Compound & Symmetry & Method & Result \\
\hline
LaIr2Si2 & P4/nmm & GGA-PBEsol & conventional cell volume 172.8 Å³; number of atoms in the cell 10 \\
Ti3N2 & R-3c & MACE-MPA-0 (machine-learned potential) & conventional cell volume (hexagonal axes) 335.0 Å³; number of formula units Z 6 \\